First-principles data

| compound | system | theory | lattice constant a [Å] | c-axis length [Å] | doped-site bond distance d$_{avg}$, averaged over the 3 nearest neighbours [Å] | relative change in volume per atom [%] |
|---|---|---|---|---|---|---|
| tetragonal rutile SnO$_2$ | N-on-O substitution ($\mathrm{N_{O}}$), -0.8% (001) epitaxial strain, dopant fraction 1/16 | DFT-PBEsol | 4.735 | 3.252 | 2.098 | 0.502 |